Within GGA-PBEsol, SrPtTl6 [P4/mmm] is found to have a unit-cell volume of 228.0 Å³ and a number of atoms in the cell of 8.
Within r²SCAN, CuPtRhNb [I-4m2, no. 119] is found to have a unit cell volume (8 atoms) of 115.8 Å³.
Within PET-MAD-S 1.6 (machine-learned potential), germanium-II is found to have a unit-cell volume (4 atoms) of 74.87 Å³.
HgICl [Pmmn, no. 59] was studied in rev-vdW-DF2, where its unit cell volume (Z = 2) equals 202.7 Å³.
Within HSE06, Ca2CdWO6 [R3] is found to have a unit-cell volume (hexagonal axes) of 395.6 Å³ and a number of formula units Z of 3.
Within r2SCAN+rVV10, Zn<sub>2</sub>BiTlCl<sub>8</sub> [R-3, no. 148] is found to have a unit-cell volume (hexagonal axes, Z = 3) of 942.1 Å³.
Within r2SCAN+rVV10, CdGeBi<sub>2</sub> [I-42d, no. 122] is found to have a cell volume of 547.0 Å³ and a number of atoms in the cell of 16.
La2GeS [R-3m] was studied in r²SCAN, where its volume of the unit cell (hexagonal axes, Z = 3) equals 343.3 Å³ and its volume per atom equals 28.61 Å³.
Within r²SCAN, NbCsSeBr<sub>4</sub> [C2, no. 5] is found to have a volume of the unit cell of 499.4 Å³ and a number of formula units Z of 2.
Within GGA-PBEsol, Li2SrGa2 [I4/mmm] is found to have a unit cell volume of 213.5 Å³, a number of atoms in the cell of 10 and a volume per atom of 21.35 Å³.
AgCsO [I4/mmm, no. 139] was studied in GGA-PBEsol, where its cell volume V (Z = 8) equals 630.0 Å³.
Within GGA-PBEsol, Sn<sub>3</sub>Zn<sub>8</sub>GeO<sub>16</sub> [Cm, no. 8] is found to have a cell volume V of 637.0 Å³ and a number of formula units Z of 2.
Within AM05, lithium tantalate [Cmcm, no. 63] is found to have a cell volume (20 atoms) of 282.9 Å³.
Within r²SCAN, rock-salt strontium selenide is found to have a conventional cell volume (Z = 4) of 247.0 Å³.
Within GGA-PBEsol, Zn<sub>2</sub>Hg<sub>2</sub>SnSe<sub>5</sub> [R3m, no. 160] is found to have a volume of the unit cell (hexagonal axes) of 818.2 Å³ and a number of formula units Z of 3.
Within HSE06, Cd<sub>3</sub>Se<sub>2</sub>Te [P3m1, no. 156] is found to have a volume of the conventional unit cell of 186.2 Å³ and a number of formula units Z of 1.
Lu<sub>2</sub>NS [R3m, no. 160] was studied in AM05, where its cell volume V (hexagonal axes, 12 atoms) equals 191.6 Å³.
TaHf<sub>2</sub>N<sub>3</sub> [C2/m, no. 12] was studied in AM05, where its cell volume (Z = 2) equals 132.6 Å³ and its volume per atom equals 11.05 Å³.
Al<sub>6</sub>CuNi<sub>4</sub>Pt [Pm, no. 6] was studied in PET-OMat-S (machine-learned potential), where its unit cell volume equals 152.2 Å³, its number of formula units Z equals 1 and its volume per atom equals 12.69 Å³.
Within Stillinger-Weber (force field), Zn<sub>3</sub>S<sub>2</sub>Te [Imm2, no. 44] is found to have a unit cell volume (12 atoms) of 273.8 Å³.
Within PET-OMAD-S+D3(BJ) (machine-learned potential), In4Se3S [P3m1] is found to have a volume of the conventional unit cell of 213.0 Å³ and a number of formula units Z of 1.
Fe5Co2Pt2Pd [P4/mmm] was studied in GGA-PBEsol, where its unit-cell volume equals 123.8 Å³ and its number of atoms in the cell equals 10.
ordered Sn<sub>0.5</sub>Si<sub>0.5</sub>O<sub>2</sub> [P-6m2, no. 187] was studied in rigid-ion Morse (force field), where its unit cell volume (12 atoms) equals 270.3 Å³ and its volume per atom equals 22.52 Å³.
CdPt<sub>2</sub>B [P-3m1, no. 164] was studied in GGA-PBEsol, where its unit cell volume (Z = 1) equals 57.26 Å³.